Task: estimate the r²SCAN+U result for monoclinic Fe1 Lu4 O10 Sb1 (space group P2_1/c, monoclinic).
Answer: spin-spiral energy gain over the lowest collinear state 0.0 meV per magnetic atom, canting angle from collinear alignment of the spin spiral's closest spins that rotate relative to each other 0.00 deg and spin-spiral rotation angle per unit length 0 ° per nm

Q: What does r²SCAN+U give for monoclinic Co1 Mn1 O4 Zn2 (space group Pm, monoclinic)?
A: The spin-spiral energy gain over the lowest collinear state is 7.3 meV per magnetic atom, the spin-spiral rotation angle per unit length is 334 ° per nm, the spin-spiral period is 11 Å and the canting angle from collinear alignment of the spin spiral's closest spins that rotate relative to each other is 70 deg.